Simulation summary

formula & space group & functional & result \\
\hline
LaNiIrGe2 & I-4m2 & DFT (r2SCAN) & La 5d contribution to N(E_F) in states per eV per La atom 0.57; La 4f contribution to N(E_F) in states per eV per La atom 0.076; Ni 3d contribution to N(E_F) in states per eV per Ni atom 0.34; Ir 5d contribution to N(E_F) in states per eV per Ir atom 0.39; Ge 4s contribution to N(E_F) in states per eV per Ge atom 0.032; Ge 4p contribution to N(E_F) in states per eV per Ge atom 0.22 \\
Ga2Mg3Sr & Immm & DFT (r2SCAN) & Sr 4d contribution to N(E_F) in states per eV per Sr atom 0.38; Ga 4s contribution to N(E_F) in states per eV per Ga atom 0.019; Ga 4p contribution to N(E_F) in states per eV per Ga atom 0.61 \\
N4SrZr3 & P63/mmc & DFT (r2SCAN) & Sr 4d contribution to N(E_F) in states per eV per Sr atom 0.18; Zr 4d contribution to N(E_F) in states per eV per Zr atom 0.39; N 2p contribution to N(E_F) in states per eV per N atom 0.071 \\
Hf6C & P-31m & DFT (r2SCAN) & Hf 5d contribution to N(E_F) in states per eV per Hf atom 0.52; C 2p contribution to N(E_F) in states per eV per C atom 0.067 \\